First-principles data

Task: estimate the r²SCAN result for hexagonal Rb3Bi (P63/mmc).
Answer: unit cell volume (8 atoms) 396.0 Å³ and volume per atom 49.50 Å³

Task: estimate the r²SCAN result for discandium trisulfide (R3̄c).
Answer: unit cell volume (hexagonal axes) 635.1 Å³ and number of atoms in the cell 30

Task: estimate the AM05 result for LiTe₂Y (P3̄m1).
Answer: cell volume 110.7 Å³, number of atoms in the cell 4 and volume per atom 27.67 Å³

Task: estimate the PBEsol result for AlGa₂LaPt (Imm2).
Answer: volume of the unit cell (10 atoms) 196.3 Å³ and volume per atom 19.63 Å³

Q: What does PBE give for N₅Ti₄Zr (Immm)?
A: The volume of the conventional unit cell is 203.2 Å³ and the number of atoms in the cell is 20.

Task: estimate the SevenNet-0 (machine-learned potential) result for Co3Ni4Sn4 (P3m1).
Answer: cell volume V (11 atoms) 161.4 Å³ and volume per atom 14.67 Å³

Q: What does LDA give for SnTi₂Zn (P4/mmm)?
A: The conventional cell volume (Z = 1) is 64.71 Å³.

Q: What does LDA give for As₂Ga₂NbTi (P4mm)?
A: The unit cell volume is 96.79 Å³ and the number of formula units Z is 1.

Task: estimate the PBE result for Mg2Tm12V2Fe (I4/mmm).
Answer: cell volume V 902.0 Å³ and number of atoms in the cell 34

Task: estimate the PBEsol result for Ag₂BN₂Na (I4/mmm).
Answer: volume of the unit cell (Z = 2) 167.9 Å³

Task: estimate the PET-OMAD-S (machine-learned potential) result for D0a Cu₃Ti.
Answer: cell volume V 99.34 Å³ and number of formula units Z 2

Task: estimate the MS0 result for Ga₂Mn₄TaV (I4/mmm) (remark: doubtful).
Answer: volume of the unit cell 203.3 Å³, number of formula units Z 2 and volume per atom 12.71 Å³